At the r²SCAN+rVV10 level, NaCl-type lanthanum monotelluride shows an average volume of lanthanum atoms by Bader partitioning of 24.8 Å^3 and an average volume of tellurium atoms by Bader partitioning of 42.6 Å^3.
At the r²SCAN+rVV10 level, ScY4Te5 (I4/m, no. 87) shows an average volume of yttrium atoms by Bader partitioning of 17.2 Å^3, an average volume of scandium atoms by Bader partitioning of 13.1 Å^3 and an average volume of tellurium atoms by Bader partitioning of 40.0 Å^3.